{"compound": "InGaAs2", "space_group": "Cm", "method": "PET-OMat-S+D3(BJ) (machine-learned potential)", "conventional cell volume [Å³]": 206.3, "number of atoms in the cell": 8}
{"compound": "NaAgSe", "space_group": "P6_3/mmc", "method": "PET-MAD-S 1.6 (machine-learned potential)", "cell volume [Å³]": 134.9, "number of atoms in the cell": 6}
{"compound": "GaBN2", "space_group": "P-6m2", "method": "rev-vdW-DF2", "cell volume [Å³]": 50.67, "number of formula units Z": 1, "volume per atom [Å³]": 12.67}
{"compound": "LaGeSn", "space_group": "I-4m2", "method": "PBE", "volume of the conventional unit cell (12 atoms) [Å³]": 333.7, "volume per atom [Å³]": 27.81}